Calculated properties

PBEsol+SOC predicts that MnCN2 (R-3m) has a magnetic moment per formula unit of 0.00 μB.